Calculations on Th2PaPd5 (space group Amm2, orthorhombic) with r²SCAN yield a cell volume (16 atoms) of 341.4 Å³.